First-principles data

DFT (r2SCAN) gives AlLiMg2Te4 (I-42m) a net magnetic moment of 0.00 μB/formula unit. r²SCAN+rVV10 gives LaThTe2Cl3 (Cmcm) a magnetic moment per formula unit of 0.00 μB. DFT (r2SCAN) gives BaCu2Te2 (Pnma) a total spin moment of 0.00 μB per formula unit. r²SCAN+D3(BJ) predicts that S6Se4Sn3V2 (P3m1) (remark: another spin order may be lower) has a magnetic moment of 2.05 μB/formula unit.